DFT results

At the PBEsol level, Ca2Nb2O6F in Fd-3m shows a cell volume (Z = 8) of 1096 Å³. At the r²SCAN level, Co₃Ge in Pm-3m shows a cell volume (4 atoms) of 46.44 Å³ and a volume per atom of 11.61 Å³. At the vdW-DF3-opt2 level, IrRu₃ in Cmmm shows a conventional cell volume (Z = 2) of 110.0 Å³ and a volume per atom of 13.76 Å³. At the r²SCAN level, Cu5AlO4 in P-3m1 shows a conventional cell volume (Z = 4) of 452.4 Å³ and a volume per atom of 11.31 Å³. According to r²SCAN, Hg3ZnS2Te2 in Pmm2 has a unit cell volume of 229.9 Å³ and a number of atoms in the cell of 8. At the r²SCAN level, Y6CSe3S2 in C2/m shows a unit cell volume (Z = 2) of 523.9 Å³. According to PET-MAD-S 1.6 (machine-learned potential), Nb₂VN₃ in P-3m1 has a cell volume V of 60.42 Å³, a number of atoms in the cell of 6 and a volume per atom of 10.07 Å³. At the PBEsol level, TaNbCN in R-3m shows a volume of the unit cell (hexagonal axes, 24 atoms) of 260.0 Å³ and a volume per atom of 10.83 Å³. According to HSE06, RbKZnTe in F-43m has a cell volume (Z = 4) of 612.2 Å³ and a volume per atom of 38.26 Å³. At the HSE06 level, TaCo₂B₄ in Immm shows a unit cell volume of 115.4 Å³ and a number of formula units Z of 2. At the PBE level, HfZrSiGeO₈ in Pm shows a conventional cell volume (12 atoms) of 139.1 Å³. At the HSE06 level, Ca2ZnAs2 in Cmc21 shows a unit cell volume (Z = 4) of 480.0 Å³. According to r²SCAN, Mg₃ZnO₄ in I4/mmm has a volume of the conventional unit cell of 150.4 Å³ and a number of formula units Z of 2. At the r²SCAN level, KCuP₃O₉ in P1 shows a unit cell volume (14 atoms) of 206.8 Å³. At the r2SCAN+rVV10 level, SnGeTe3 in P-31m shows a cell volume (10 atoms) of 318.4 Å³ and a volume per atom of 31.84 Å³. At the r2SCAN+U level, AgCu₂SiF₈ in P-1 shows a unit-cell volume (12 atoms) of 148.4 Å³. At the r2SCAN+rVV10 level, NbCl4 in C2/m shows a volume of the conventional unit cell of 486.0 Å³, a number of formula units Z of 4 and a volume per atom of 24.30 Å³. According to PBE0, DGG garnet has a unit cell volume (Z = 8) of 1848 Å³. At the PBEsol level, LaPdSb in P6₃mc shows a cell volume of 146.3 Å³ and a number of formula units Z of 2. According to r²SCAN, Ba₂Ti₃O₈ in C2/m has a conventional cell volume (26 atoms) of 375.4 Å³ and a volume per atom of 14.44 Å³. According to SevenNet-0 (machine-learned potential), BiAlO3 in C2/m has a unit cell volume (20 atoms) of 259.4 Å³. According to r²SCAN, In₃Al₂P₃Sb₂ in Imm2 has a unit-cell volume of 538.4 Å³ and a number of formula units Z of 2. At the GFN1-xTB (tight binding) level, Si3C in P3m1 shows a unit cell volume of 195.9 Å³, a number of formula units Z of 3 and a volume per atom of 16.33 Å³. At the r²SCAN level, In₃Ga₂Sn₂ in C2/m shows a unit cell volume (14 atoms) of 349.0 Å³ and a volume per atom of 24.93 Å³. At the PET-OMat-S (machine-learned potential) level, Mn₂Fe₄CoNi₅ in Pmm2 shows a cell volume (Z = 1) of 133.0 Å³ and a volume per atom of 11.08 Å³. At the r²SCAN level, rutile titania shows a unit cell volume (Z = 2) of 62.74 Å³. At the r²SCAN level, ZrMnAu2 in P21/m shows a cell volume of 144.9 Å³ and a number of atoms in the cell of 8. According to r2SCAN+rVV10, Li₃SbSe₄ in Pmn2₁ has a cell volume of 399.8 Å³, a number of formula units Z of 2 and a volume per atom of 24.99 Å³. According to PBE, TaNb₂CO₂ in Cm has a unit cell volume (12 atoms) of 136.7 Å³ and a volume per atom of 11.39 Å³. At the LDA level, 1T-platinum diselenide in P-3m1 shows a unit cell volume of 60.15 Å³ and a number of atoms in the cell of 3. At the LAK level, lanthanum zirconate in Fd-3m shows a unit cell volume (Z = 8) of 1298 Å³. At the r²SCAN level, CsCl-type europium(II) telluride shows a cell volume (Z = 1) of 64.10 Å³.